Simulation summary

ilmenite-type ZnGeO3 in R-3 was studied in rigid-ion Morse (force field), where its volume of the unit cell (hexagonal axes, 30 atoms) equals 291.8 Å³ and its volume per atom equals 9.727 Å³.